at 0 K, r2SCAN+rVV10 predicts that ordered NaBa0.75Sr0.25TiTaO6 in R3m has a largest component of the clamped Pockels tensor of 103.63 pm/V, a clamped (n³r)_max of 1211.6 pm/V and a maximum clamped EO figure of merit n³r/εr (εr in the field direction) of 6.47 pm/V.